Computed values

DFT (r2SCAN) run on InAlAs₂(110) contacted by ScB₁₂ finished: interfacial energy = 1.84 J m⁻²
DFT (r2SCAN) run on 4H-SiC(0001̄) contacted by V₂H finished: interfacial energy = 1.44 J m⁻²